Computed values

| Crystal | Symmetry | Theory | Result |
|---|---|---|---|
| Cr5P3 | I4/mcm | r²SCAN | energy above hull 103 meV/atom; cohesive energy 3.79 eV/atom; states at Fermi level 0.71 per eV per atom; unenhanced Sommerfeld coefficient 13.36 mJ/(mol K²); density 6.08 g/cm³ |
| ordered Hf0.5Ti0.5Cr2 | F-43m | r²SCAN | energy above hull 100 meV/atom; cohesive energy 4.07 eV/atom; states at Fermi level 0.49 per eV per atom; unenhanced Sommerfeld coefficient 3.48 mJ/(mol K²); density 8.62 g/cm³; formation energy with spin-orbit coupling 0.092 eV/atom |
| Pd6Mg5Ca | P2/m | r²SCAN | energy above hull 35 meV/atom; cohesive energy 3.61 eV/atom; states at Fermi level 0.33 per eV per atom; unenhanced Sommerfeld coefficient 9.5 mJ/(mol K²); density 6.66 g/cm³ |
| BiPd4Sb | C2/m | r²SCAN | energy above hull 81 meV/atom; cohesive energy 3.84 eV/atom; states at Fermi level 0.39 per eV per atom; unenhanced Sommerfeld coefficient 5.46 mJ/(mol K²); density 11.67 g/cm³; formation energy with spin-orbit coupling -0.267 eV/atom |